{"compound": "Mg3Nb6O11", "space_group": "No. 164", "system": "substitutional N on the O site (NO), 3f site at (0.5, 0, 0.5), at the chemical potential limit giving the lowest defect formation energy", "method": "r2SCAN with HSE06 band edges", "remark": "further charges may be stable", "ΔH_f (E_F = E_VBM + E_g/2) [eV]": 0.68}
{"compound": "MgHfRh2", "space_group": "No. 123", "method": "r²SCAN", "absorption cross section per particle volume (C_abs/V) for a small sphere immersed in water, 400 to 700 nm [μm²/μm³]": 16, "absorption cross section per particle volume (C_abs/V) for a small sphere immersed in water, 700 to 1350 nm [μm²/μm³]": 4.5}
{"compound": "TlNiPtO4", "space_group": "Imma", "method": "r2SCAN+U", "shortest Pt–O distance [Å]": 2.04, "shortest Ni–O distance [Å]": 2.09, "shortest Tl–O distance [Å]": 2.24}
{"compound": "InPSeS3", "space_group": "No. 1", "method": "r2SCAN+rVV10 and r2SCAN", "remark": "signs depend on the cell's orientation", "e11 [C m⁻²]": 0.03, "e12 [C m⁻²]": -0.01, "e13 [C m⁻²]": -0.01, "e14 [C m⁻²]": -0.02, "e15 [C m⁻²]": 0.00, "e16 [C m⁻²]": 0.01}
{"compound": "Cu2CdGeSe4(001) [I-42m]/LaOF(001) [P4/nmm] interface", "method": "r2SCAN+rVV10", "interface separation energy [J m-2]": 0.57, "shortest distance across the interface [Å]": 2.24, "interface dipole [eV]": -0.01}
{"compound": "ScGaAl2N4", "space_group": "Pmm2", "system": "+2% biaxial strain in the (001) plane", "method": "r²SCAN", "lowest Γ-point phonon frequency excluding acoustic modes (imaginary reported as negative) [cm⁻¹]": 167.1, "average ε_∞": 5.211, "n_avg (long-wavelength limit, mean over directions)": 2.283}
{"compound": "ZnBe3Te4", "space_group": "P-43m", "system": "Te vacancy", "method": "r2SCAN with HSE06 band edges", "remark": "further charges may be stable", "E_ZPL (electron capture, initial charge +2) [eV]": 1.51, "structural relaxation energy after a defect of charge +2 captures an electron [eV]": 0.44, "average vibrational quantum for electron capture by a centre of charge +2 [meV]": 16, "lower bound to the Huang-Rhys S factor for electron capture at a centre in charge state +2": 28.1, "classical barrier for nonradiative electron capture in the +2 charge state [eV]": 0.65, "E_em (radiative e⁻ capture, initial charge +2) [eV]": 1.07}
{"compound": "FeHfF6", "space_group": "No. 2", "method": "r2SCAN+U", "crystal density [g/cm3]": 4.75}
{"compound": "AsSCl", "space_group": "No. 156", "method": "PET-MAD-S 1.6+D3(BJ) (machine-learned potential)", "lowest Γ-point phonon frequency excluding acoustic modes (imaginary reported as negative) [cm⁻¹]": 87.11}
{"compound": "Cs2AuH", "space_group": "No. 63", "method": "r2SCAN+rVV10", "electron effective mass along the c axis [mₑ]": 0.42, "conduction-band effective mass along a [mₑ]": 0.51, "m_e* along b [mₑ]": 2.6}
{"compound": "SrRh2F11(110)", "space_group": "No. 140", "system": "outermost layer RhF4, subsurface F, from the bulk band edges", "method": "r²SCAN", "surface ionization energy [eV]": 6.28}
{"compound": "chopinite Mg3(PO4)2", "space_group": "No. 14", "system": "n-type conduction", "method": "r2SCAN + SOC", "peak relaxation-time-normalized power factor at 300 K [×10¹⁰ W/(m K² s)]": 2.9, "peak relaxation-time-normalized power factor at 600 K [×10¹⁰ W/(m K² s)]": 8.0, "peak relaxation-time-normalized power factor at 900 K [×10¹⁰ W/(m K² s)]": 15}
{"compound": "film of a-In0.8La0.2O1.5 on 1L-MoTe2", "method": "r2SCAN with hybrid band edges", "remark": "a learned potential made the glass; this method failed its lab check", "conduction band step from MoTe2 to In0.8La0.2O1.5 [eV]": 0.03, "valence band step from In0.8La0.2O1.5 to MoTe2 [eV]": 1.776}
{"compound": "CsCdZn3As3", "space_group": "No. 25", "method": "OFR2", "strong-absorption edge at α = 10 × 10⁴ cm⁻¹ [eV]": 1.823, "spectral reflectance at 589 nm [%]": 41.85, "refractive index at 589 nm": 4.492, "extinction coefficient k at 589 nm": 0.860, "refractive index at 193 nm": 0.869, "extinction coefficient k at 193 nm": 2.012}
{"compound": "BaVI4", "space_group": "P2/m", "method": "DSH", "net magnetic moment μ [μ_B/atom]": 0.50}
{"compound": "Ag2HgSiS4", "space_group": "No. 121", "system": "Hg monovacancy (VHg), Δμ at the growth limit of lowest defect ΔH_f", "method": "r2SCAN with HSE06 band edges", "ΔE_f(q = +2) with the Fermi energy at the VBM [eV]": 1.48, "ΔE_f(q = +1) with the Fermi energy at the VBM [eV]": 1.93, "ΔE_f(q = 0) with the Fermi energy at the VBM [eV]": 1.77, "ΔE_f(q = -1) with the Fermi energy at the VBM [eV]": 2.27, "ΔE_f(q = -2) with the Fermi energy at the VBM [eV]": 2.52}
{"compound": "SrRhBi2", "space_group": "No. 129", "method": "r2SCAN+rVV10", "density of states at the Fermi level with spin-orbit coupling [per eV per atom]": 0.52}
{"compound": "MnCoF6", "space_group": "No. 148", "method": "HSE", "remark": "not the ground state", "lowest Γ-point phonon frequency excluding acoustic modes (imaginary reported as negative) [cm⁻¹]": 96.15}
{"compound": "CaLaCrTaO6", "space_group": "No. 7", "method": "r2SCAN+U", "46 component of the elastic stiffness tensor in Voigt notation [GPa]": -8.2}
{"compound": "Na2WTe4O12", "space_group": "No. 15", "method": "r²SCAN", "shortest W–O distance [Å]": 1.77, "shortest Te–O distance [Å]": 1.85, "shortest Na–O distance [Å]": 2.34}
{"compound": "In2SbAs", "space_group": "P-4m2", "system": "at 600 K", "method": "r2SCAN+rVV10", "lattice thermal conductivity κ_L [W/mK]": 5.1, "monoisotopic lattice thermal conductivity [W/mK]": 5.1, "lattice thermal conductivity κ_L for 100 nm grains [W/mK]": 2.8, "lattice component of thermal diffusivity [mm²/s]": 3.9, "C_V [MJ/(m³ K)]": 1.31, "heat-capacity-weighted phonon–phonon linewidth in per cent of frequency": 2.7}
{"compound": "ScWN3", "space_group": "No. 11", "system": "N antisite on the W site (NW)", "method": "r2SCAN with HSE06 band edges", "E(0/−1) - E_VBM [eV]": 0.86, "E_CBM - E(0/−1) [eV]": 1.72}
{"compound": "SrPbHf2O6", "space_group": "No. 44", "system": "+2% [001] uniaxial strain", "method": "HSE06+BSE", "index of refraction at 589 nm (excitons included)": 2.394}
{"compound": "Sr2V0.467Ir0.533O4", "space_group": "No. 139", "system": "random solid solution", "method": "r2SCAN+U", "remark": "One of its two starts of the spins gave no result, and may have been far lower, so its energies are only upper limits", "cell volume per atom [Å3/atom]": 13.5}
{"compound": "MoNi2Si2", "space_group": "No. 127", "method": "r²SCAN", "ħω_p [eV]": 2.85, "rms band velocity at the Fermi level [×10⁵ m/s]": 5.65, "product of resistivity and mean free path [×10⁻¹⁶ Ω m²]": 34.7, "minimum unscreened plasma frequency [eV]": 2.18, "maximum plasma frequency [eV]": 3.85, "resistivity scaling figure of merit ρλ for the best axis [×10⁻¹⁶ Ω m²]": 19.7}
{"compound": "BeGeAsP", "space_group": "I212121", "method": "r²SCAN", "largest linear electro-optic coefficient [pm/V]": 1.38, "maximum n³r [pm/V]": 45.8, "maximum electro-optic figure of merit n³r/ε (ε along the field) [pm/V]": 3.99}
{"compound": "Sb2SSeTe", "space_group": "No. 12", "system": "two-dimensional (2D) nanosheet, number of layers: 2", "method": "LDA", "surface ionization energy [eV]": 5.05}
{"compound": "InGa5As3Sb3", "space_group": "Pmm2", "method": "HSE", "computed largest gap near E_F [eV]": 0.557, "computed energy gap between occupied and unoccupied states [eV]": 0.557}
{"compound": "Pd2Au10Sn3", "space_group": "Cm", "method": "r²SCAN", "heat of formation [eV per atom]": -0.09}
{"compound": "Ge3Si2O(PO4)6", "space_group": "P-31c", "system": "at 600 K", "method": "r²SCAN", "κ_L ∥ a (within one 100 nm grain) [W/mK]": 1.6, "intragranular κ_lat along the b axis (grain size 100 nm) [W/mK]": 1.6, "lattice thermal conductivity along the c axis within a single 100 nm grain [W/mK]": 1.8}
{"compound": "KCeBe2H8", "space_group": "No. 166", "method": "r²SCAN", "shortest Be–H distance [Å]": 1.41, "shortest Ce–H distance [Å]": 2.32, "shortest K–H distance [Å]": 2.84}
{"compound": "V2WC2", "space_group": "No. 160", "method": "r²SCAN", "bulk resistivity at room temperature [μΩ-cm]": 30.9}